{"formula": "rhombohedral YGa₃S₆", "sg": "R3̄, no. 148", "xc": "AMSET (on r²SCAN's bands)", "μ_e in the photovoltaic cell [cm² V⁻¹ s⁻¹]": 37.7, "μ_p in the cell [cm² V⁻¹ s⁻¹]": 23.8}